r2SCAN meta-GGA run on LaMgSn2 in I-42m finished: Δa/a (%) per 1% ΔV/V = 0.33, Δc/c (%) per 1% ΔV/V = 0.34
r2SCAN+rVV10 with HSE06 band edges run on rhombohedral LaAlO3(11-20)/InTaO4(110) interface finished: valence band offset of LaAlO3 with respect to InTaO4 = 0.84 eV, conduction band offset of LaAlO3 with respect to InTaO4 = 0.73 eV